Simulation summary

Pd₈Pt₂Ag (No. 12); r2SCAN; minimum Pd–Pd interatomic distance: 2.75 Å; shortest Pd–Pt distance: 2.75 Å; shortest Pd–Ag distance: 2.79 Å
C₂H₆S₂ (No. 19); r2SCAN+D3(BJ)-ATM; calculated VBM–CBM gap: 4.4 eV
Pb₂BO₃Br (No. 150); r2SCAN; conduction-band effective mass: 0.83 m_e
CuGe (No. 194); HSE06; DOS near EF (about ±0.2 eV): 0.288 states/eV per atom; average vF: 12.79 10⁵ m/s
Sr₂CaCoS₆ (No. 14); PBEsol; volume: 21 Å³/atom
Si2CSn (Fmm2); PET-MAD-S 1.6 (machine-learned potential) (remark: without LO-TO splitting); maximum zone-center phonon frequency (no LO-TO splitting): 666 cm⁻¹
C₂H₇N₃O₃ (No. 33); r2SCAN+rVV10; ratio of bulk to shear moduli (K/G): 2.24; longitudinal elastic wave velocity (vl): 5.00 km/s; vt: 2.64 km/s; mean sound velocity vm: 2.95 km/s; Debye temperature θD: 440 K; theoretical minimum κL: 1.4 W m⁻¹ K⁻¹
K₄WO₅ (No. 79), under biaxial strain of +2% in the (110) plane; PBEsol; volume: 18 Å³/atom